- AgCdInPo3 (space group Cm): r2SCAN+rVV10 unit cell volume 444.1 Å³, number of atoms in the cell 12, volume per atom 37.01 Å³
- In2Pt6N (space group No. 225): PET-OMat-S (machine-learned potential) unit cell volume (36 atoms) 574.5 Å³
- Ir3Nb (space group No. 194): DFT-PBEsol unit cell volume 116.9 Å³, number of atoms in the cell 8, volume per atom 14.62 Å³
- rock-salt TiC (space group Fm-3m): DFT-r2SCAN unit cell volume 81.06 Å³, number of atoms in the cell 8